Calculations on AgTlAt2 (I4/mcm) with r2SCAN+rVV10 yield a V<sub>zz</sub> at the Ag nucleus of -2.78 ×10²¹ V/m², an Ag-site field-gradient asymmetry parameter of 0.00, a V<sub>zz</sub> at the Tl nucleus of 1.77 ×10²¹ V/m², a Tl-site field-gradient asymmetry parameter of 0.00, a V<sub>zz</sub> at the At nucleus of 19.2 ×10²¹ V/m² and an At-site field-gradient asymmetry parameter of 0.40.
Calculations on La<sub>3</sub>Ga<sub>5</sub>NbO<sub>14</sub> (lanthanum gallium niobium oxide) (C2) with DFT-r2SCAN yield an energy above the ground-state hull of 44 meV/atom, a cohesion energy of 5.89 eV/atom and a D<sub>calc</sub> of 5.88 g cm⁻³.
Calculations on the (110) surface plane of Ba-In-Bi compound Ba<sub>4</sub>InBi<sub>4</sub> (P4<sub>2</sub>/nmc) with DFT-r2SCAN yield an electron work function of 3.59 eV.
With MACE-MPA-0 (machine-learned potential), we obtain for ordered Hg<sub>0.75</sub>Zn<sub>0.25</sub>Se (R3m) ((11-20) biaxial strain, ε = +2%) a min. optical phonon freq. at Γ (imag. as negative) of 20.94 cm-1.
With DFT-r2SCAN, we obtain for the Sc-Zr-Ag compound Sc<sub>5</sub>Zr<sub>4</sub>Ag (P4/mmm) a first-neighbor distance r(Sc–Ag) of 2.99 Å, a first-neighbor distance r(Sc–Zr) of 3.18 Å and a nearest-neighbour spacing d(Sc–Sc) of 3.23 Å.
With r2SCAN with HSE06 band edges, we obtain for interstitial O in wolframite-type ScNbO4 (P2/c) a ZPL energy for hole capture by the -1 charge state of 2.82 eV, a lattice relaxation energy for hole capture by the -1 charge state of 1.99 eV and an emission linewidth at room temperature for hole capture by the -1 charge state of 0.80 eV.
Calculations on Sr<sub>2</sub>InAlO<sub>5</sub> (strontium indium aluminum oxide) (Pbcn) with DFT-r2SCAN yield a ΔH<sub>f</sub> of -2.81 eV/atom.
With DFT-r2SCAN, we obtain for the Ti-Pt-Zn compound Ti<sub>4</sub>Pt<sub>2</sub>Zn<sub>5</sub> (P2/m) an abs(m<sub>spin</sub>) on Ti (SOC) of 0.70 μB and a spin contribution to the total magnetic moment with SOC of 0.05 μB per formula unit.
Calculations on BaRuO<sub>4</sub> (barium ruthenium oxide) (I4<sub>1</sub>/amd) with DFT (LDA) yield a largest single-site spin moment (m<sub>max</sub>) of 0.986 μB.
With DFT-PBEsol, we obtain for the In-Sn compound In<sub>7</sub>Sn<sub>2</sub> (P-31m) ((11-20) biaxial strain, ε = +1.6%) (remark: without LO-TO splitting) a top zone-centre optical mode of 96 cm-1.
With DFT-r2SCAN, we obtain for YRhH<sub>3</sub> (yttrium rhodium hydride) (Cmcm) a density of states at the Fermi level of 0.098 per eV per atom.
With DFT-r2SCAN, we obtain for ordered PbZr<sub>0.75</sub>Ti<sub>0.25</sub>O<sub>3</sub> (P1) a refractive index n for polarisation along θ = 72° from z, φ = −95° from x of 2.352, a refractive index n for polarisation along θ = 23° from z, φ = 126° from x of 2.426 and a refractive index n for polarisation along θ = 76° from z, φ = −1° from x of 2.431.
With DFT-r2SCAN, we obtain for Cs<sub>2</sub>KNpF<sub>6</sub> (cesium potassium neptunium fluoride) (R-3m) a conduction-band density-of-states effective mass of 0.32 m₀, a N<sub>c</sub> at room temperature of 4.6e+18 cm⁻³, a splitting between the lowest CB and the next like-spin CB of 0.57 eV, an absolute energy difference between the majority- and minority-spin conduction band edges of 0.12 eV, a valence-band density-of-states effective mass of 34 m₀ and an effective density of states in the valence band at room temperature of 5.1e+21 cm⁻³.
With MACE-MPA-0 (machine-learned potential), we obtain for MgZn4Se2Te3 (R3m) (-1% uniaxial strain along [11-20]) a cell volume per atom of 28.2 Å³ per atom.
Calculations on Ba<sub>2</sub>U<sub>3</sub>S<sub>8</sub> (barium uranium sulfide) (C2/m) with DFT-HSE06 yield a calculated E<sub>g</sub> (direct) of 2.15 eV.
With r2SCAN+rVV10, we obtain for SrSnS<sub>2</sub> (strontium tin sulfide) (Pmc2<sub>1</sub>) an electron effective mass along b of 0.18 m₀, a conduction-band effective mass along a of 0.19 m₀ and a conduction-band effective mass along c of 0.47 m₀.
With HSE12s, we obtain for InAlPSb (P21/m) (+1% biaxial strain in the (001) plane) a DOS near E<sub>F</sub> (about ±0.2 eV) of 0.236 states/eV per atom, an E(ε) − E(0) of 1.324 meV/atom and an avg. in-plane stress (+ = tension) of 0.897 GPa.
With DFT-r2SCAN, we obtain for SrLaN<sub>2</sub> (strontium lanthanum nitride) (C2/m) an elastic modulus c<sub>46</sub> of 9.5 GPa.
With DFT-r2SCAN, we obtain for the Sr-Rh-Cu-Sn compound Sr<sub>2</sub>Rh<sub>4</sub>CuSn<sub>3</sub> (P-4m2) a mean Bader charge on strontium atoms of 1.41 e, a mean Bader charge on rhodium atoms of -0.88 e, a mean Bader charge on copper atoms of -0.04 e and a mean Bader charge on tin atoms of 0.25 e.
With PET-OMat-S (machine-learned potential), we obtain for the Hf-Ti-Mn-Ru compound HfTiMnRu (P4mm) a cell volume per atom of 15.2 Å³ per atom.
With DFT-r2SCAN, we obtain for Zr3Se4 (Cmmm) a number of 4d electrons per zirconium atom in filled states of 3.1, a normalized first moment of the occupied Zr 4d projected density of states about E<sub>F</sub> of -3.50 eV, a number of 4p electrons per selenium atom in filled states of 4.5 and a normalized first moment of the occupied Se 4p projected density of states about E<sub>F</sub> of -4.71 eV.
With DFT-r2SCAN, we obtain for the La-Ni-Sn compound La<sub>2</sub>NiSn (Pnma) an absorption cross section per particle volume (C<sub>abs</sub>/V) for a small sphere immersed in water, 400 to 700 nm of 17 μm²/μm³ and an absorption cross section per particle volume (C<sub>abs</sub>/V) for a small sphere immersed in water, 700 to 1350 nm of 5.2 μm²/μm³.
Calculations on the Ta-Fe-Pd-Sn compound Ta<sub>2</sub>FePdSn<sub>2</sub> (I-42d) with DFT-r2SCAN yield a conduction-band density-of-states effective mass of 1.5 m₀, a N<sub>c</sub> at room temperature of 4.7e+19 cm⁻³, a CB1–CB2 separation of 0.00 eV, a hole effective mass of 1.8 m₀, a valence-band density-of-states effective mass of 6.1 m₀ and an effective density of states in the valence band at room temperature of 3.8e+20 cm⁻³.
With r2SCAN+U, we obtain for MnFeSi<sub>2</sub>O<sub>6</sub> (C2/c) (600 K) a 50% thermal conductivity accumulation frequency at 100 nm grain size of 93 cm-1 and a 90% thermal conductivity accumulation frequency at 100 nm grain size of 658 cm-1.